r²SCAN gives rhombohedral In2Ag2Mg2La (space group R-3m, No. 166) a La 5d contribution to N(EF) in states per eV per La atom of 1.01, a La 4f contribution to N(EF) in states per eV per La atom of 0.11, an Ag 4d contribution to N(EF) in states per eV per Ag atom of 0.056, an In 5s contribution to N(EF) in states per eV per In atom of 0.023 and an In 5p contribution to N(EF) in states per eV per In atom of 0.77.
r²SCAN gives tetragonal RhSrN (space group P4_2/mmc, No. 131) a Sr 4d contribution to N(EF) in states per eV per Sr atom of 0.17, a Rh 4d contribution to N(EF) in states per eV per Rh atom of 0.56 and a N 2p contribution to N(EF) in states per eV per N atom of 0.27.
r²SCAN predicts that hexagonal Al3Au2RhHf3 (space group P-62m, No. 189) has a Hf 5d contribution to N(EF) in states per eV per Hf atom of 0.65, a Rh 4d contribution to N(EF) in states per eV per Rh atom of 0.28, an Au 5d contribution to N(EF) in states per eV per Au atom of 0.11 and an Al 3p contribution to N(EF) in states per eV per Al atom of 0.26.
r²SCAN predicts that tetragonal Ni2EuSiP (space group I4mm, No. 107) has a Eu 5d contribution to N(EF) in states per eV per Eu atom of 0.42, a Eu 4f contribution to N(EF) in states per eV per Eu atom of 1.21, a Ni 3d contribution to N(EF) in states per eV per Ni atom of 0.59, a Si 3p contribution to N(EF) in states per eV per Si atom of 0.29 and a P 3p contribution to N(EF) in states per eV per P atom of 0.21.
r²SCAN gives tetragonal Pt3ScSr2As4 (space group P-4m2, No. 115) a Sr 4d contribution to N(EF) in states per eV per Sr atom of 0.13, a Sc 3d contribution to N(EF) in states per eV per Sc atom of 0.47, a Pt 5d contribution to N(EF) in states per eV per Pt atom of 0.28, an As 4s contribution to N(EF) in states per eV per As atom of 0.026 and an As 4p contribution to N(EF) in states per eV per As atom of 0.25.
r²SCAN predicts that ScMnNiGe2 (space group I-4m2) has a Sc 3d contribution to N(EF) in states per eV per Sc atom of 0.42, a Mn 3d contribution to N(EF) in states per eV per Mn atom of 0.48, a Ni 3d contribution to N(EF) in states per eV per Ni atom of 0.48, a Ge 4s contribution to N(EF) in states per eV per Ge atom of 0.021 and a Ge 4p contribution to N(EF) in states per eV per Ge atom of 0.18.
r²SCAN gives Mg2Ag5Zn (space group Pbam) an Ag 4d contribution to N(EF) in states per eV per Ag atom of 0.033 and a Zn 3d contribution to N(EF) in states per eV per Zn atom of 0.005.
r²SCAN gives orthorhombic Cr5Mo3 (space group Cmmm, No. 65) a Mo 4d contribution to N(EF) in states per eV per Mo atom of 0.24 and a Cr 3d contribution to N(EF) in states per eV per Cr atom of 0.11.
r²SCAN gives VPd4Pt3 (space group Pmmn) a V 3d contribution to N(EF) in states per eV per V atom of 1.12, a Pd 4d contribution to N(EF) in states per eV per Pd atom of 0.90 and a Pt 5d contribution to N(EF) in states per eV per Pt atom of 0.84.
r²SCAN gives orthorhombic Ni2Mg5La (space group Immm, No. 71) a La 5d contribution to N(EF) in states per eV per La atom of 1.14, a La 4f contribution to N(EF) in states per eV per La atom of 0.10 and a Ni 3d contribution to N(EF) in states per eV per Ni atom of 0.47.
r²SCAN gives tetragonal Ga5CuRu4 (space group P4/mmm, No. 123) a Ru 4d contribution to N(EF) in states per eV per Ru atom of 1.15, a Cu 3d contribution to N(EF) in states per eV per Cu atom of 0.11, a Ga 4s contribution to N(EF) in states per eV per Ga atom of 0.033 and a Ga 4p contribution to N(EF) in states per eV per Ga atom of 0.16.
r²SCAN gives tetragonal Ga5RuY (space group P4/mmm, No. 123) an Y 4d contribution to N(EF) in states per eV per Y atom of 0.34, a Ru 4d contribution to N(EF) in states per eV per Ru atom of 0.59, a Ga 4s contribution to N(EF) in states per eV per Ga atom of 0.027 and a Ga 4p contribution to N(EF) in states per eV per Ga atom of 0.21.
r²SCAN gives Pt4Sn12Bi (space group Im-3) a Pt 5d contribution to N(EF) in states per eV per Pt atom of 0.16, a Sn 5s contribution to N(EF) in states per eV per Sn atom of 0.067, a Sn 5p contribution to N(EF) in states per eV per Sn atom of 0.60, a Bi 6s contribution to N(EF) in states per eV per Bi atom of 0.041 and a Bi 6p contribution to N(EF) in states per eV per Bi atom of 0.77.
r²SCAN predicts that hexagonal Cu4Y3Si2 (space group P-62m, No. 189) has an Y 4d contribution to N(EF) in states per eV per Y atom of 0.71, a Cu 3d contribution to N(EF) in states per eV per Cu atom of 0.13 and a Si 3p contribution to N(EF) in states per eV per Si atom of 0.31.
r²SCAN predicts that HfVAl (space group Cmcm) has a Hf 5d contribution to N(EF) in states per eV per Hf atom of 0.54, a V 3d contribution to N(EF) in states per eV per V atom of 0.89 and an Al 3p contribution to N(EF) in states per eV per Al atom of 0.12.
r²SCAN predicts that tetragonal Heusler FeRh2Sb has a Rh 4d contribution to N(EF) in states per eV per Rh atom of 0.38, a Fe 3d contribution to N(EF) in states per eV per Fe atom of 0.87, a Sb 5s contribution to N(EF) in states per eV per Sb atom of 0.028 and a Sb 5p contribution to N(EF) in states per eV per Sb atom of 0.18.